## SrPdO3 (Pnma)
DFT-r2SCAN results
volume of the conventional unit cell: 247.2 Å³
number of formula units Z: 4
volume per atom: 12.36 Å³

## SrCrO4 (Imma)
CHGNet 0.3.0 (machine-learned potential) results
volume of the unit cell (Z = 4): 391.1 Å³

## SrYAuSe3 (Cmcm)
r2SCAN+SOC results
unit cell volume (24 atoms): 610.8 Å³

## scandium indium aluminum nitride ScInAl2N4 (Pm)
DFT (LDA) results
unit-cell volume (8 atoms): 96.94 Å³

## Cd2ZnSe3 (I-4m2)
Stillinger-Weber (force field) results
conventional cell volume (Z = 2): 311.2 Å³

## Au3SSe3Ta (R3m)
PET-OMat-S (machine-learned potential) results
unit cell volume (hexagonal axes, 24 atoms): 700.1 Å³

## LaMnOP (P4/nmm)
DFT-r2SCAN results
unit-cell volume (8 atoms): 145.8 Å³
volume per atom: 18.22 Å³

## SeTeZn2 (I-42d)
DFT-PBEsol results
conventional cell volume: 400.0 Å³
number of atoms in the cell: 16

## Br3Cs7O2 (I4/mmm)
r2SCAN+rVV10 results
unit cell volume: 942.7 Å³
number of formula units Z: 2

## nickel palladium tin antimonide Ni6Pd2Sn3Sb (Pmm2)
DFT-HSE06 results
unit-cell volume (Z = 1): 191.8 Å³

## elemental silicon (Si)
DFT (LDA) results
conventional cell volume: 158.0 Å³
number of atoms in the cell: 8

## zinc blende aluminum monophosphide
PET-OMat-S (machine-learned potential) results
conventional cell volume: 167.1 Å³
number of atoms in the cell: 8

## holmium oxide bromide (HoOBr) (R-3m)
r2SCAN+rVV10 results
volume of the conventional unit cell (hexagonal axes, 18 atoms): 365.2 Å³
volume per atom: 20.29 Å³

## Al3Ca3NbO14Si2 (P321)
DFT-r2SCAN results
volume of the unit cell: 273.7 Å³
number of formula units Z: 1

## rubidium palladium carbide Rb2PdC2 (P-3m1)
DFT (LDA) results
unit-cell volume (5 atoms): 123.0 Å³

## C2NbSi (P3m1)
PET-OMAD-S (machine-learned potential) results
conventional cell volume (8 atoms): 97.37 Å³